formula & symmetry & theory & remark & result \\
\hline
IrZn₃ & Pm-3m & r²SCAN & - & volume of the unit cell (4 atoms) 54.36 Å³; volume per atom 13.59 Å³ \\
WTiS₃Se & P3m1 & PBE+D3(BJ) & - & cell volume V 111.0 Å³; number of atoms in the cell 6; volume per atom 18.49 Å³ \\
Zr₄O₄TeS₃ & I4mm & r²SCAN+D3(BJ) & - & cell volume 400.4 Å³; number of formula units Z 2 \\
(C₄N₂S₆F₄)(AsF₆)₂ & P-1 & r²SCAN+rVV10 & - & cell volume V (30 atoms) 412.5 Å³ \\
LiVTe₂ & P6₃/mmc & PET-OMat-S (machine-learned potential) & - & cell volume 173.3 Å³; number of formula units Z 2 \\
Mn₂Au & I4/mmm & GGA-PBE & not the ground state & unit cell volume 92.05 Å³; number of formula units Z 2 \\
chalcopyrite silver thioaluminate & - & HSE & - & unit cell volume (Z = 4) 341.9 Å³ \\
Rb₂MgHgF₆ & Fm-3m & r²SCAN & - & unit cell volume 627.9 Å³; number of atoms in the cell 40 \\
CsCl-type InLa & Pm-3m & AM05 & - & unit cell volume 60.28 Å³; number of atoms in the cell 2; volume per atom 30.14 Å³ \\
Cs₂Rb₂TeSSe₄ & Cm & GGA-PBEsol & - & volume of the unit cell 700.5 Å³; number of formula units Z 2 \\
elemental sulfur & R-3m & rVV10 & - & volume of the unit cell (hexagonal axes, 6 atoms) 137.8 Å³ \\
TbY₇H₁₆ & Fm-3m & r²SCAN & - & volume of the conventional unit cell 1128 Å³; number of formula units Z 4 \\
Y2Co5GaB2 & P4/mbm & r²SCAN & - & conventional cell volume (Z = 2) 245.4 Å³ \\
InBAsP & Pmm2 & TPSS & - & unit cell volume (Z = 1) 76.58 Å³ \\
Sr₂ScBiO₆ & R-3 & HSE & - & unit cell volume (hexagonal axes) 411.7 Å³; number of atoms in the cell 30 \\
RbLi2TeF & P4/mmm & HSE & - & volume of the conventional unit cell (5 atoms) 117.8 Å³ \\